Dy(H2PO2)3 (space group C2/m)
functional: r²SCAN+rVV10
remark: 4f levels left out
energy above the convex hull: 75 meV/atom
volumetric mass density: 2.99 g/cm3

orthorhombic Cs1 P5 (space group Pmc21, orthorhombic)
functional: r²SCAN+rVV10
energy above the convex hull: 0.0 meV/atom
cohesive energy (E_coh): 3.41 eV atom⁻¹
volumetric mass density: 2.98 g/cm3

orthorhombic B2 C4 U3 (space group Immm, orthorhombic)
functional: r²SCAN
energy above the convex hull: 0.0 meV/atom
cohesive energy (E_coh): 7.02 eV atom⁻¹
volumetric mass density: 11.84 g/cm3
ΔEf with SOC: -0.495 eV atom⁻¹

monoclinic F4 Np1 O2 Tl2 (space group C2/m, monoclinic)
functional: r²SCAN+U
energy above the convex hull: 3 meV/atom
volumetric mass density: 7.79 g/cm3

orthorhombic Co1 O4 Rh1 Zn1 (space group Imma, orthorhombic)
functional: r²SCAN+U
energy above the convex hull: 9 meV/atom
volumetric mass density: 6.77 g/cm3

trigonal Cr1 In1 O6 U1 (space group P-31c, trigonal)
functional: r²SCAN+U
energy above the convex hull: 42 meV/atom
volumetric mass density: 7.64 g/cm3

BaIn2SnBr6 (space group R3)
functional: r²SCAN+rVV10
energy above the convex hull: 91 meV/atom
cohesive energy (E_coh): 3.22 eV atom⁻¹
volumetric mass density: 4.62 g/cm3
ΔEf with SOC: -1.219 eV atom⁻¹

tetragonal Al1 Fe1 O4 Sr1 (space group I-4, tetragonal)
functional: r²SCAN+U
energy above the convex hull: 108 meV/atom
volumetric mass density: 3.72 g/cm3

tetragonal Ac1 Cl6 Na1 Pb1 (space group P42nm, tetragonal)
functional: r²SCAN+rVV10
energy above the convex hull: 109 meV/atom
cohesive energy (E_coh): 3.94 eV atom⁻¹
volumetric mass density: 3.87 g/cm3
ΔEf with SOC: -2.135 eV atom⁻¹

rhombohedral Cs1 Rh1 Te2 (space group R-3m, rhombohedral)
functional: r²SCAN+rVV10
energy above the convex hull: 39 meV/atom
cohesive energy (E_coh): 3.63 eV atom⁻¹
volumetric mass density: 6.71 g/cm3
ΔEf with SOC: -0.716 eV atom⁻¹

CaI2·2H2O (space group C2/m)
functional: r²SCAN+rVV10
energy above the convex hull: 3 meV/atom
cohesive energy (E_coh): 3.59 eV atom⁻¹
volumetric mass density: 3.10 g/cm3
ΔEf with SOC: -1.346 eV atom⁻¹

monoclinic Br1 Ca4 P1 Se2 (space group P2/m, monoclinic)
functional: r²SCAN+rVV10
energy above the convex hull: 34 meV/atom
cohesive energy (E_coh): 4.45 eV atom⁻¹
volumetric mass density: 3.44 g/cm3

trigonal Br1 I6 Nb3 Se1 (space group P3m1, trigonal)
functional: r²SCAN+rVV10
energy above the convex hull: 18 meV/atom
cohesive energy (E_coh): 3.80 eV atom⁻¹
volumetric mass density: 5.91 g/cm3
ΔEf with SOC: -0.771 eV atom⁻¹

rhombohedral Ir1 K3 O6 Pb1 (space group R-3c, rhombohedral)
functional: r²SCAN
energy above the convex hull: 0.0 meV/atom
cohesive energy (E_coh): 4.03 eV atom⁻¹
volumetric mass density: 5.67 g/cm3
ΔEf with SOC: -1.326 eV atom⁻¹

MnGaF5 (space group C2/c)
functional: r²SCAN+U
energy above the convex hull: 10 meV/atom
volumetric mass density: 4.08 g/cm3
experiment: MnGaF5 (β, orthorhombic): density 4.12 g/cm³ (297 K)

monoclinic Ca5 Rh1 (space group C2/m, monoclinic)
functional: r²SCAN
energy above the convex hull: 89 meV/atom
cohesive energy (E_coh): 2.77 eV atom⁻¹
volumetric mass density: 2.43 g/cm3

BP (space group R-3m)
functional: r²SCAN
energy above the convex hull: 107 meV/atom
cohesive energy (E_coh): 5.17 eV atom⁻¹
volumetric mass density: 2.96 g/cm3
experiment: BP (F-43m): cohesive energy 5.04 eV per atom (heats of formation), density 2.9 g/cm³